Calculated properties

compound & space group & functional & phonon-limited mean free path of electrons at 300 K [nm] & phonon-limited resistivity at 300 K [μΩ cm] \\
\hline
Fe2Ge & P-62m & phonons alone in PBEsol, with the spins held in order, at 300 K & 12.3 & 24.55 \\